According to DFT (r2SCAN), HfZr2Fe2Pd2As4 (space group Pm) has a Drude plasma frequency of 1.27 eV, an rms band velocity at the Fermi level of 2.65 ×10⁵ m/s, a bulk resistivity × electron mean free path of 85.7 ×10⁻¹⁶ Ω m², a lowest plasma frequency ωp of 0.85 eV, a maximum Drude plasma frequency of 1.53 eV and an electrical resistivity times electron mean free path (ρ·λ) for transport along the best axis of 60.5 ×10⁻¹⁶ Ω m².
According to hybrid DFT (HSE06), the O_P-Zn_In complex in zincblende indium phosphide (space group F-43m) has a binding energy Eb (energy cost of separating the pair) for (O_P-Zn_In)⁰ formed from O_P⁺¹ + Zn_In⁻¹ of 0.77 eV.
At the DFT (r2SCAN) level, LiSr2(CN2)I3 (space group Fd-3m) shows a linear pressure coefficient of Eg of 8.7 meV/GPa, a calculated band gap volume deformation potential of -0.32 eV, a calculated slope of the minimum direct gap vs. ln(V/V0) of -0.47 eV and a bulk modulus B of 36.8 GPa.
According to r2SCAN with HSE06 band edges, the point defect Co_Si in Si2(CN2)N2 (space group Aea2) (remark: further charges may be stable) has a N_unpaired (q = +1) of 0.00, a N_unpaired (q = 0) of 5, a N_unpaired (q = -1) of 4 and a N_unpaired (q = -2) of 3.
At the r2SCAN with HSE06 band edges level, the point defect H_i in ordered CuGaSe0.5S1.5 (space group C2) (in the growth that favours it most) (remark: further charges may be stable) shows a formation energy at the VBM for charge state +1 of 1.01 eV, a formation energy at the VBM for charge state 0 of 2.27 eV and a formation energy at the VBM for charge state -1 of 3.34 eV.
At the r2SCAN+rVV10 level, P-3m1 TiTe2(0001) on Pbam Bi2Al4O9(010) (remark: this method failed a lab check: work of separation) shows a work of separation of 0.15 J m⁻².
According to DFT (r2SCAN), In substituting for Ga (site 2 of 2) in Rh4CuZnGa2 (space group P4/mmm) (1 in 8) has a cell parameter a of 4.230 Å, a c-axis lattice parameter of 5.992 Å, an average distance from the impurity site to the 8 nearest atoms of 2.663 Å and a change in cell volume per atom of 1.503 %.
According to DFT (r2SCAN), LaMgIn5 (space group P4/mmm) has a calculated density of 6.49 g cm⁻³, an E_hull (compound itself excluded from the hull) of 33 meV per atom, a cohesive energy of the solid of 2.87 eV/atom and a DOS(EF) of 0.36 per eV per atom.
At the DFT (r2SCAN) level, La6PdAu2C (space group P21/c) shows a ρλ figure of merit along the worst transport axis of 38.6 ×10⁻¹⁶ Ω m².
According to r2SCAN+rVV10, Li3(TeO3)(OH) (space group P21/m) has an avg. on-site spring constant k of Li of 82 N/m, an avg. on-site spring constant k of H of 281 N/m, an avg. on-site spring constant k of Te of 543 N/m and an avg. on-site spring constant k of O of 254 N/m.
At the r2SCAN+rVV10 with HSE06 band edges level, the Lu2O3(110) (Ia-3)/MgTiO3(10-14) (R-3) heterojunction shows a valence band offset Ev(film) − Ev(substrate) of 0.827 eV and a conduction band offset Ec(film) − Ec(substrate) of 1.28 eV.
At the HSEsol level, Al4AsS3 (space group I4/mmm) (+2.4% uniaxial strain along [001]) shows a calculated band-gap energy of 0.00 eV.
According to r2SCAN+rVV10, Ca2AsI(0001) (R-3m) with a PbI2(0001) (P63mc) overlayer has a work of separation of 0.129 J m⁻², a shortest nearest-neighbour distance across the interface of 4.05 Å and an interface dipole potential of 0.0683 eV.
According to r2SCAN+rVV10, Cu(001) on N-ended TaN(10−12) (tungsten carbide structure) has a work of separation of 2.07 J m⁻², a work of adhesion (limited to the metal's work of cohesion) of 2.07 J m⁻², a contact angle (CA) of 89 degrees and an interfacial distance of 1.61 Å.
At the r2SCAN+rVV10 with HSE06 band edges level, the point defect Al_Li in lithium aluminum telluride (LiAlTe2) (space group I-42d) shows a (-1/-2) defect level above the top of the valence band of 3.04 eV and a (-1/-2) defect level below the bottom of the conduction band of 0.04 eV.
According to r2SCAN+rVV10, amorphous B0.6Al0.4O1.5 (remark: a learned potential made the glass) has a mean Z*_Al of 2.79 e, a mean Z*_B of 2.23 e and a mean Z*_O of -1.63 e.
According to DFT (r2SCAN), Ca6Sn2NF (space group Fm-3m) has a static k value of 28.5.
At the DFT (r2SCAN) level, TiRuRh2 (space group P4/mmm) shows an average volume per atom of 13.9 Å³/atom.
At the DFT (r2SCAN) level, CaAgAsO4 (space group Cmcm) (at 300 K) shows a median heat-carrier MFP of 6.6 nm, a κ-weighted median phonon speed of 2.3 km s⁻¹ and a median relaxation time of heat-carrying phonons of 2.8 ps.
According to DFT-PBEsol, the point defect S_O (3-fold site) in silver aluminate (AgAlO2) (space group Pna21) (1 in 16) (remark: doubtful: two programs disagree under PBEsol) has an energy of substitution of 2.53 eV.
According to r2SCAN+rVV10, CaLaAgSe2S (space group Cmcm) has an average volume per atom of 24.8 Å³/atom.
At the DFT (r2SCAN) level, SrZn3Ti4O12 (space group Im-3) shows a C11 of 405 GPa, a C12 of 125 GPa and a C44 of 103 GPa.
According to r2SCAN+rVV10, amorphous As16In8Te76 (remark: a learned potential made the glass; this method failed its lab check; its conductivities tend to be low) has an Allen-Feldman thermal conductivity at 300 K of 0.127 W/mK and an α(300 K) of 0.111 mm²/s.
According to DFT (r2SCAN), CaPtGe (space group Pnma) has a magnetic moment of 0.00 μ_B/atom.
At the hybrid DFT (HSE06) level, electrons in the conduction band of beta-germanium disulfide (space group P21/c) shows a maximum S²σ/τ at 300 K of 7.7 ×10¹⁰ W/(m K² s), a maximum S²σ/τ at 600 K of 11 ×10¹⁰ W/(m K² s) and a maximum S²σ/τ at 900 K of 13 ×10¹⁰ W/(m K² s).
At the DFT (r2SCAN) level, Ti2NbAl (space group Fm-3m) shows a shear modulus of 58 GPa and a tensile modulus of 151 GPa.
According to DFT (r2SCAN), YZn2Ga2 (space group P4/nmm) has a cell parameter a of 4.086 Å, a c-axis lattice parameter of 10.72 Å, a calculated density of 6.662 g cm⁻³, an average distance from each atom to its closest neighbor of 2.590 Å and a minimum interatomic distance of 2.386 Å.
At the r2SCAN+U level, Li4MnFeO6 (space group C2) shows a hole mass along the b-axis of 1.9 m₀, a mh* (16° from c*) of 2.3 m₀ and a hole effective mass at 16° from the a axis of 37 m₀.
According to r2SCAN+rVV10, InSbTe2 (space group P21/m) has an average Bader volume per In atom of 25.5 Å³, an average Bader volume per Sb atom of 27.9 Å³ and an average Bader volume per Te atom of 35.9 Å³.
According to DFT (r2SCAN), W4Mn (space group I4/m) has a slope of ln(magnetic moment) vs. ln(volume) of 2.30 and a bulk modulus B of 250 GPa.
According to r2SCAN+rVV10, ZrSe2S (space group P21/m) (at 600 K) has a cubic-to-harmonic force ratio in percent at classical thermal displacements of 24, a % of heat-carrying phonon scattering from 4ph processes of 13 and a wave-like tunneling share of κL in percent of 4.
At the r2SCAN+rVV10 level, C(100) (Fd-3m) with a HfSi(110) (Pnma) overlayer, coincidence cell 3 (remark: this method failed a lab check: work of separation) shows a work of separation of 3.08 J m⁻².